Computed values

Formula	Symmetry	Method	Density [g/cm³]	Mean distance to the nearest neighbour [Å]	Lattice constant a [Å]	Lattice constant b [Å]	Lattice constant c [Å]	Mean distance from the In site to its 4 nearest neighbours [Å]
Ba3Ag3Cd2InGe6	F222	r²SCAN	6.933	2.826	6.568	11.21	19.66	2.788